Calculated properties

With r²SCAN, we obtain for PbHgO2F2 [Fdd2] a conventional cell volume (48 atoms) of 688.3 Å³ and a volume per atom of 14.34 Å³. Calculations on trigonal LuTlS2 [P-3m1] with r²SCAN yield a conventional cell volume of 101.4 Å³, a number of formula units Z of 1 and a volume per atom of 25.36 Å³. Calculations on monoclinic Al2GaInSiO8 [Cm] with SevenNet-0 (machine-learned potential) yield a conventional cell volume (26 atoms) of 279.9 Å³. Calculations on AcKSe2 [R-3m] with r2SCAN+D3(BJ) yield a conventional cell volume (hexagonal axes) of 407.3 Å³, a number of formula units Z of 3 and a volume per atom of 33.94 Å³. With r²SCAN, we obtain for tetragonal CuGeP2 [I-42d] a conventional cell volume of 297.2 Å³ and a number of formula units Z of 4. With GGA-PBEsol, we obtain for tungsten a conventional cell volume (2 atoms) of 31.39 Å³. With PET-OMAD-S+D3(BJ) (machine-learned potential), we obtain for monoclinic K2TeBr4I2 [C2/m] a conventional cell volume (18 atoms) of 596.5 Å³. Calculations on cubic OsNbSb [F-43m] with PET-OMat-S (machine-learned potential) yield a conventional cell volume of 242.2 Å³ and a number of formula units Z of 4. With GGA-PBEsol, we obtain for orthorhombic ScSI [Pmmn] a conventional cell volume of 176.2 Å³ and a number of atoms in the cell of 6. Calculations on hexagonal Ga2Ca [P6_3/mmc] with optB86b-vdW yield a conventional cell volume of 125.3 Å³, a number of formula units Z of 2 and a volume per atom of 20.89 Å³. With r2SCAN+rVV10, we obtain for monoclinic Ti2CeO6 [C2/m] a conventional cell volume of 221.8 Å³ and a number of formula units Z of 2. With r²SCAN, we obtain for Th3AsN3 [R-3] a conventional cell volume (hexagonal axes, Z = 6) of 914.3 Å³ and a volume per atom of 21.77 Å³.